Computed values

CuScSe2 in I-42d was studied in SG4, where its conventional cell volume equals 376.6 Å³, its number of atoms in the cell equals 16 and its volume per atom equals 23.54 Å³.
trigonal Se in P3221 was studied in r2SCAN+rVV10, where its conventional cell volume (3 atoms) equals 80.71 Å³.
Sr2Au4In3Sn in P-4m2 was studied in r²SCAN, where its volume of the unit cell equals 251.3 Å³ and its number of atoms in the cell equals 10.
Within r²SCAN, La2Mn3P4 in Ibam is found to have a volume of the conventional unit cell (36 atoms) of 720.4 Å³.
Within PET-OMat-S (machine-learned potential), HfFe2Sn in Fm-3m is found to have a cell volume of 237.5 Å³ and a number of atoms in the cell of 16.
Co8Sn in I4/mmm was studied in HSE03, where its conventional cell volume (Z = 2) equals 224.0 Å³.
YGaH6 in R-3m was studied in r²SCAN, where its conventional cell volume (hexagonal axes) equals 205.0 Å³ and its number of formula units Z equals 3.
Within SevenNet-0 (machine-learned potential), Cu2InAlS4 in Fmm2 is found to have a cell volume of 641.9 Å³ and a number of formula units Z of 4.
Within GGA-PBEsol, Cu2CdGeS4 in I-42m is found to have a conventional cell volume of 310.2 Å³ and a number of atoms in the cell of 16.
Cu2CdI4 in Fmm2 was studied in PET-OMat-S (machine-learned potential), where its unit cell volume equals 958.2 Å³, its number of atoms in the cell equals 28 and its volume per atom equals 34.22 Å³.
Within r2SCAN+rVV10, Zn2InAsSe2 in Imm2 is found to have a unit cell volume (12 atoms) of 292.6 Å³.
NOF (nitrosyl fluoride) in P212121 was studied in PET-OMat-S+D3(BJ) (machine-learned potential), where its unit cell volume (Z = 4) equals 188.8 Å³.